Calculated properties

| Crystal | Space group | System | Theory | Remark | Calculated band gap Eg [eV] | experiment |
|---|---|---|---|---|---|---|
| Ru4Al3In9 | P1 | +2.4% biaxial strain in the (001) plane, other dimensions held | r2SCAN+D3(BJ)-ATM | - | 0.15 | - |
| NaBaSeF | P4/nmm | - | DD-PBE0 | - | 4.57 | - |
| AgInSn | Ima2 | - | rMGGAC | - | 0.00 | - |
| AuNCO | Cmcm | - | PBEsol | - | 1.25 | - |
| intermetallic La6Zn5Bi | #65 | - | r2SCAN | - | 0.00 | - |
| vanadium selenide (V2Se3) | #2 | - | r2SCAN | - | 0.05 | - |
| TaPd2Ni | P4/mmm | -3.6% biaxial strain in the (001) plane | vdW-DF2 | - | 0.00 | - |
| scheelite-type barium molybdate(VI) | - | based on the r2SCAN crystal structure | HSE06 | - | 5.59 | optical gap 4.5 eV (scheelite, powder, ball-milled 5 h at 500 rpm, crystallite size 24 nm, UV-Vis absorption) |
| Cd5STe4 | R3m | - | HSE06 | - | 1.12 | - |
| calcium thallium bromide (CaTl2Br4) | #12 | (100) facet, thickness t = 6.1 Å | r2SCAN | - | 3.86 | - |
| Pr2Fe2O3Te2 | #139 | - | HSE06 | 4f levels left out | 2.23 | - |
| H4SnNBr3 | #146 | - | HSE06 | - | 2.76 | - |
| Rb2TlBO3 | P213 | - | r2SCAN | - | 3.52 | - |
| PbTcCl6 | C2/m | - | HSE06 | - | 2.82 | - |
| L12 scandium trialuminide | #221 | - | LDA | - | 0.00 | - |
| Ni5SbAs | #123 | - | HSE06 | - | 0.00 | - |
| InB2N3 | #176 | - | HSE06 | - | 3.12 | - |
| α-beryllium monoxide | - | +3.6% axial strain along [1-100] at fixed cross-section | HSE06 | - | 9.09 | unstrained BeO (P63mc): band gap 10.5 eV (300 K, average over anisotropy) |
| samarium oxysulfide (Sm2O2S) | #164 | - | HSE06 | 4f levels left out | 3.98 | - |
| MgZn3S2Se2 | #35 | - | HSE06 | - | 2.98 | - |
| yttrium rhodium silicide (Y3RhSi2) | #62 | - | HSE06 | - | 0.00 | - |
| W3Se2Te4 | #187 | -2.4% axial strain along [0001] at fixed cross-section | HLE17 | - | 0.16 | - |
| CsKRb2Mg4Bi4 | #107 | in the unit cell of CsKRb2Mg4Sb4 | HSE06 | - | 1.04 | - |
| C16H14N2O10 | #2 | - | HSE06 | - | 2.91 | - |
| CaInO2I | #12 | - | revM11 | - | 7.69 | - |
| thallium copper protactinium telluride (TlCuPaTe3) | #63 | - | HSE06 | - | 1.76 | - |
| Mg2N2S | #12 | - | r2SCAN | - | 0.00 | - |
| intermetallic Ti3Nb3Sn2 | #25 | - | r2SCAN | - | 0.00 | - |
| Fr3GeS3 | #12 | - | r2SCAN+rVV10 | - | 2.29 | - |
| aluminum orthoniobate (AlNbO4) | #13 | - | HSE06 | - | 4.86 | - |
| La7PS5 | Cmcm | - | HSE06 | - | 0.00 | - |
| CaF2 | Fm-3m | - | HSE06 | - | 9.53 | band gap 12.0 eV (298 K) |